Sr2La2O2S3 (space group C2/m) by MACE-MPA-0+D3(BJ) (machine-learned potential) → formation energy -2.71 eV per atom
SrPd (space group Cmcm) by r²SCAN → resistivity at 300 K (a) 33 μΩ cm, resistivity at 300 K (b) 31 μΩ cm, resistivity at 300 K (c) 21 μΩ cm
NbRh3 (111)/MgF2 (101) by r2SCAN+rVV10 → shortest distance across 2.16 Å, interface dipole 0.61 eV
Cs3SO4H (space group P-43m) by MN15-L → hole mass (harmonic mean over directions) 0.672 m_e
PdTi3Se6 (space group R-3) by r²SCAN → plasma frequency 1.92 eV, rms Fermi velocity 3.11 ×10⁵ m/s, resistivity times mean free path 44.3 ×10⁻¹⁶ Ω m², lowest plasma frequency 1.89 eV, highest plasma frequency 1.94 eV, resistivity times mean free path along best axis 41.4 ×10⁻¹⁶ Ω m²
Ni3IrZn (space group P21/c) by r²SCAN → site moments (Ir) 0.41 μB
Gd2RuO6 (space group C2/c), 99Ru Mössbauer spectrum by r²SCAN → isomer shift against Ru metal (Ru) 0.37 mm/s, quadrupole coupling (Ru) -1.40 mm/s, field gradient Vzz (Ru) -18.1 ×10²¹ V/m², field gradient's asymmetry (Ru) 0.83
MgZr4N5 (space group I4/m) by r²SCAN → mean on site force constant (Mg) 130 N/m, mean on site force constant (Zr) 244 N/m, mean on site force constant (N) 197 N/m